DFT results

r2SCAN+rVV10 run on MgGa2Br8 (C2/m) finished: electric field gradient (EFG) V_zz at magnesium nuclei = 0.64 ×10²¹ V/m², η of the EFG at Mg = 0.29, magnitude of e²qQ/h at the Mg site = 3.07 MHz, position of the highest-frequency peak in the magnesium NQR spectrum = 0.905 MHz, electric field gradient (EFG) V_zz at gallium nuclei = -3.93 ×10²¹ V/m², η of the EFG at Ga = 0.64
r2SCAN shifted to the HSE06 gap run on LiZr2N3 (Immm) finished: calculated E_onset − E_g = 0.95 eV, direct absorption onset at α = 10 μm⁻¹ = 2.81 eV, α_direct at λ = 589 nm = 0.019 per μm, ideal solar cell efficiency for a 0.5 μm thick absorber with direct absorption only = 7.0 %
r2SCAN run on tantalum(III) nitride (I4_1md) finished: magnitude of e²qQ/h at the N site = 0.632 MHz, position of the highest-frequency peak in the nitrogen NQR spectrum = 0.601 MHz
r2SCAN + SOC run on trizinc diantimonide (C2/m) (remark: The undoped crystal's own electrons and holes change the coefficient by 10 μV/K or more up to 10²⁰ per cm³ at 300 K, up to 10²⁰ at 600 K and up to 10²⁰ at 900 K, and the second set's often at heavier doping and lower temperature too. Those values, of which some even have their sign reversed, hang on the overlap, and on giving electrons and holes the same relaxation time. r2SCAN can close a real gap. HSE06 gives these bands no gap) finished: undoped electrical conductivity over relaxation time along the best-conducting direction at 300 K = 15 ×10¹⁸ per Ω m s, undoped electrical conductivity over relaxation time along the best-conducting direction at 600 K = 20 ×10¹⁸ per Ω m s, undoped electrical conductivity over relaxation time along the best-conducting direction at 900 K = 24 ×10¹⁸ per Ω m s, undoped σ/τ along the second-best conducting axis at 300 K = 9.7 ×10¹⁸ per Ω m s, undoped σ/τ along the second-best conducting axis at 600 K = 12 ×10¹⁸ per Ω m s, undoped σ/τ along the second-best conducting axis at 900 K = 15 ×10¹⁸ per Ω m s
r2SCAN run on Hf2NiAsP (P6_3/mmc) finished: E_form = -1.10 eV/atom
r2SCAN run on PbReF6 (R-3) finished: electron band mass = 2.25 m₀
r2SCAN + SOC run on RbLaCdCl6 (P-31c) finished: spin-orbit-induced spin splitting in the valence band = 0.00 meV, valence-band spin-splitting coefficient α = 0.00 eV Å, magnitude of the conduction-band spin splitting = 0.00 meV, conduction-band spin-splitting coefficient α = 0.00 eV Å
r2SCAN run on BaCu3In2 (Cmcm) finished: In 5p orbital occupancy per atom = 2.7, centre of gravity of the occupied In 5p states with respect to the Fermi energy = -2.78 eV
r2SCAN with HSE06 band edges run on Ba2SrWO6 (R-3), La on Ba's site (remark: further charges may be stable) finished: no. of unpaired electrons for defect charge +1 = 0.00, no. of unpaired electrons for defect charge 0 = 1
r2SCAN run on Ca2Ni3Sn (R-3m) finished: calculated bandgap energy = 0.00 eV
HSE06 run on diamond cubic elemental silicon, fluorine–nitrogen complex (F(i)–N(Si)) finished: binding energy for Fermi level at the valence band maximum (energy released on pairing) = 0.83 eV, binding energy for Fermi level in the middle of the gap (energy released on pairing) = 1.87 eV, binding energy for Fermi level at the conduction band minimum (energy released on pairing) = 1.55 eV, binding energy for neutral pair from neutral constituents (energy released on pairing) = 2.44 eV
HSE06 run on amorphous indium-gallium-zinc-oxygen (14.3 at.% In, 14.3 at.% Ga, 14.3 at.% Zn and 57.1 at.% O), nickel interstitial (Ni(i)), mean over sites (remark: this method missed its lab check; a learned potential made the glass; only 3 of 6 sites gave a value) finished: vertical charge transition level above the VBM, charge 0 to +1 = 1.85 eV, vertical charge transition level below the CBM, charge 0 to +1 = 0.90 eV
r2SCAN+rVV10 shifted to the HSE06 gap run on Cs2AgI3 (Pnma) finished: n_a(589 nm) = 1.92, refractive index n_b at 589 nm = 1.93, n_c(589 nm) = 1.91
SevenNet-0 (machine-learned potential) run on Ag3BiSe4 (C2/m) finished: lowest ω_opt(Γ) (< 0 if imaginary) = 16.41 1/cm
r2SCAN+U run on K2Mn7Fe4O20(OH)2 (P-1) finished: volumetric mass density = 4.58 g cm⁻³, energy above the lowest-energy combination of other phases = 16 meV/atom
r2SCAN+U run on Sr3FeRhO6 (R-3c), at 300 K finished: phonon thermal conductivity = 5.6 W/(m·K), phonon thermal conductivity of the isotopically pure crystal = 5.6 W/(m·K), lattice thermal conductivity κ_L for 100 nm grains = 4.3 W/(m·K), lattice thermal diffusivity = 2.2 mm²/s, constant-volume heat capacity = 2.57 MJ/(m³ K), heat-capacity-weighted anharmonic linewidth (% of frequency) = 2.1